Calculated properties

Formula, Symmetry, Method, Result
CoIrGe, #129, PET-OMat-S (machine-learned potential), volume of the conventional unit cell (6 atoms) 81.38 Å³
Tl2YSbS4, R-3m, r²SCAN, unit-cell volume (hexagonal axes) 627.4 Å³; number of formula units Z 3
PtY₂Te, #166, r²SCAN, unit cell volume (hexagonal axes) 325.3 Å³; number of formula units Z 3
GeSi₅N₈, #82, revPBE, unit cell volume 286.2 Å³; number of formula units Z 2
InBa₃S₄Cl, #140, r2SCAN+rVV10, volume of the unit cell (Z = 4) 1003 Å³
PbGe, #216, PBE, cell volume V 267.0 Å³; number of formula units Z 4
NbMg₃O₅, #107, r²SCAN, cell volume V (Z = 2) 232.2 Å³
h-RuZrP, #189, r²SCAN, unit cell volume (Z = 3) 137.1 Å³
Al₃Ga₂N₄As, #44, MACE-MPA-0 (machine-learned potential), unit cell volume (20 atoms) 261.9 Å³
PdNb₈Si₂Sb₄, #121, r²SCAN, cell volume V 549.9 Å³; number of formula units Z 2
IrCr₄V₅, #123, r²SCAN, unit cell volume 128.4 Å³; number of atoms in the cell 10; volume per atom 12.84 Å³
ReW₂, #164, r²SCAN, unit-cell volume 46.59 Å³; number of atoms in the cell 3